Simulation summary

With r2SCAN+D4, we obtain for rock-salt ZnO (space group Fm-3m) (-1.5% uniaxial strain along [111]) a calculated bandgap of 1.6 eV. When unstrained ZnO (wurtzite, P63mc) is measured, the band gap is 3.2 eV.